DFT-r2SCAN gives iridium triarsenide [#204] (at 600 K) an isotopically pure lattice thermal conductivity of 12 W m⁻¹ K⁻¹, a heat capacity at constant volume (Cv) of 2.10 MJ/(m³ K), a heat-capacity-weighted mean anharmonic linewidth relative to frequency (%) of 0.49 and a cubic anharmonic force as a percentage of the harmonic force at classical thermal displacements of 16.